DFT results

* rhombohedral tin diselenide (R3̄m, No. 166): rev-vdW-DF2 unit-cell volume (hexagonal axes) 242.5 Å³, number of atoms in the cell 9
* Ce3Os4Ge13 (P42mc): r²SCAN volume of the unit cell 746.8 Å³, number of formula units Z 2, volume per atom 18.67 Å³
* monoclinic Ru₂BiO₅ (P2/m, No. 10): r2SCAN+rVV10 cell volume V (32 atoms) 384.3 Å³
* tetragonal TiScLa₂O₆ (P4/mmm, No. 123): SevenNet-0 (machine-learned potential) unit cell volume (Z = 1) 128.9 Å³, volume per atom 12.89 Å³
* monoclinic Bi₃LaSr₃ (Cc, No. 9): r2SCAN+rVV10 unit cell volume (Z = 4) 1015 Å³
* orthorhombic Sr₂BaO₃ (Immm, No. 71): LDA unit cell volume (12 atoms) 210.0 Å³
* tetragonal WSr₃N₄ (P4̄2₁c, No. 114): PBE volume of the unit cell (Z = 2) 283.8 Å³
* K2NaRhI4Br2 (C2/m): MACE-MPA-0+D3(BJ) (machine-learned potential) conventional cell volume (20 atoms) 685.5 Å³
* rhombohedral AlInO₃ (R32, No. 155): PBE conventional cell volume (hexagonal axes) 327.3 Å³, number of atoms in the cell 30
* trigonal PbGaPt₄Y₂ (P3̄m1, No. 164): PBEsol cell volume (Z = 1) 155.9 Å³
* orthorhombic AlGd₂Mg₂Si₄ (Cmce, No. 64): PBE+U conventional cell volume (36 atoms) 708.1 Å³
* tetragonal CuAg₉ (P4/m, No. 83): MACE-MPA-0 (machine-learned potential) unit-cell volume (Z = 1) 174.8 Å³, volume per atom 17.48 Å³
* cubic Os₄Nd₃Ge₁₃ (Pm3̄n, No. 223): r²SCAN unit-cell volume 759.6 Å³, number of formula units Z 2
* cubic TcBaO₃ (Pm3̄m, No. 221): r²SCAN volume of the conventional unit cell (Z = 1) 65.60 Å³
* orthorhombic copper(II) sulfide (Cmcm, No. 63): r²SCAN volume of the conventional unit cell (Z = 12) 401.8 Å³
* tetragonal Al₅RuSc (P4/mmm, No. 123): HSE06 cell volume V 118.5 Å³, number of formula units Z 1